We ran r2SCAN+rVV10 on Ag2Cl6KLi [P1, no. 1] and found that its states at the Fermi level per eV per atom of its element (Ag 4d) is 0.16 and its states at the Fermi level per eV per atom of its element (Cl 3p) is 0.10.
When Cd3Tb [P6_3/mmc, no. 194] is calculated with r2SCAN meta-GGA, the states at the Fermi level per eV per atom of its element (Tb 5d) is 1.17 and the states at the Fermi level per eV per atom of its element (Cd 4d) is 0.011.
We ran r2SCAN meta-GGA on CaPdPtGa2 [P4/nmm] and found that its states at the Fermi level per eV per atom of its element (Ca 3d) is 0.45, its states at the Fermi level per eV per atom of its element (Pd 4d) is 0.34, its states at the Fermi level per eV per atom of its element (Pt 5d) is 0.29, its states at the Fermi level per eV per atom of its element (Ga 4s) is 0.068 and its states at the Fermi level per eV per atom of its element (Ga 4p) is 0.58.
When Co3ZnAl4 [P4/mmm] is calculated with r2SCAN meta-GGA, the states at the Fermi level per eV per atom of its element (Co 3d) is 0.32, the states at the Fermi level per eV per atom of its element (Zn 3d) is 0.007 and the states at the Fermi level per eV per atom of its element (Al 3p) is 0.11.
We ran r2SCAN meta-GGA on InNiZnZr [F-43m, no. 216] and found that its states at the Fermi level per eV per atom of its element (Zr 4d) is 0.61, its states at the Fermi level per eV per atom of its element (Ni 3d) is 0.42, its states at the Fermi level per eV per atom of its element (Zn 3d) is 0.007, its states at the Fermi level per eV per atom of its element (In 5s) is 0.017 and its states at the Fermi level per eV per atom of its element (In 5p) is 0.19.
We ran r2SCAN meta-GGA on Ca2Ge3Ni4P [P4mm, no. 99] and found that its states at the Fermi level per eV per atom of its element (Ca 3d) is 0.34, its states at the Fermi level per eV per atom of its element (Ni 3d) is 0.74, its states at the Fermi level per eV per atom of its element (Ge 4s) is 0.043, its states at the Fermi level per eV per atom of its element (Ge 4p) is 0.40 and its states at the Fermi level per eV per atom of its element (P 3p) is 0.38.
We ran r2SCAN meta-GGA on Rb4NaZn3F12 [Im-3m] and found that its states at the Fermi level per eV per atom of its element (Zn 3d) is 0.70 and its states at the Fermi level per eV per atom of its element (F 2p) is 0.36.
We ran r2SCAN meta-GGA on Mn2S6TiTl2 [C2/m, no. 12] and found that its states at the Fermi level per eV per atom of its element (Tl 6s) is 0.048, its states at the Fermi level per eV per atom of its element (Tl 6p) is 0.13, its states at the Fermi level per eV per atom of its element (Mn 3d) is 0.64, its states at the Fermi level per eV per atom of its element (Ti 3d) is 0.54 and its states at the Fermi level per eV per atom of its element (S 3p) is 0.41.
When FeNi3 [Imm2, no. 44] is calculated with r2SCAN meta-GGA, the states at the Fermi level per eV per atom of its element (Fe 3d) is 0.79 and the states at the Fermi level per eV per atom of its element (Ni 3d) is 0.98.
We ran r2SCAN meta-GGA on CaIn6Ir6 [Immm, no. 71] and found that its states at the Fermi level per eV per atom of its element (Ca 3d) is 0.34, its states at the Fermi level per eV per atom of its element (Ir 5d) is 1.03, its states at the Fermi level per eV per atom of its element (In 5s) is 0.093 and its states at the Fermi level per eV per atom of its element (In 5p) is 0.32.
We ran r2SCAN meta-GGA on BeLuPt2 [Cmcm, no. 63] and found that its states at the Fermi level per eV per atom of its element (Lu 5d) is 0.36, its states at the Fermi level per eV per atom of its element (Lu 4f) is 0.002 and its states at the Fermi level per eV per atom of its element (Pt 5d) is 0.13.
When InRh6Zr5 [Immm, no. 71] is calculated with r2SCAN meta-GGA, the states at the Fermi level per eV per atom of its element (Zr 4d) is 0.73, the states at the Fermi level per eV per atom of its element (Rh 4d) is 0.50, the states at the Fermi level per eV per atom of its element (In 5s) is 0.050 and the states at the Fermi level per eV per atom of its element (In 5p) is 0.38.
We ran r2SCAN meta-GGA on Ga2TaV2 [C2/m, no. 12] and found that its states at the Fermi level per eV per atom of its element (Ta 5d) is 0.49, its states at the Fermi level per eV per atom of its element (V 3d) is 0.85, its states at the Fermi level per eV per atom of its element (Ga 4s) is 0.013 and its states at the Fermi level per eV per atom of its element (Ga 4p) is 0.11.
We ran r2SCAN meta-GGA on GaInNi2 [P6_3/mmc, no. 194] and found that its states at the Fermi level per eV per atom of its element (Ni 3d) is 0.50, its states at the Fermi level per eV per atom of its element (In 5s) is 0.034, its states at the Fermi level per eV per atom of its element (In 5p) is 0.26, its states at the Fermi level per eV per atom of its element (Ga 4s) is 0.067 and its states at the Fermi level per eV per atom of its element (Ga 4p) is 0.24.
We ran r2SCAN meta-GGA on AgAl2 [P4/nmm, no. 129] and found that its states at the Fermi level per eV per atom of its element (Ag 4d) is 0.040 and its states at the Fermi level per eV per atom of its element (Al 3p) is 0.24.
We ran r2SCAN meta-GGA on Ni9PrSi2 [I4_1/amd, no. 141] and found that its states at the Fermi level per eV per atom of its element (Pr 5d) is 0.28, its states at the Fermi level per eV per atom of its element (Ni 3d) is 0.61 and its states at the Fermi level per eV per atom of its element (Si 3p) is 0.17.